First-principles data

A (001) slab of MnW₂VB₄ in #25 (B-terminated, with W and Mn beneath) was studied in r2SCAN, where its E_vac − EF equals 4.7 eV.
Within HSE06, V(O) in lead hydroxide iodide in #62 is found to have a (0/2+) CTL above the VBM of 1.31 eV, a (0/2+) CTL below the CBM of 2.37 eV, a (2−/0) CTL above the VBM of 3.34 eV and a (2−/0) CTL below the CBM of 0.34 eV.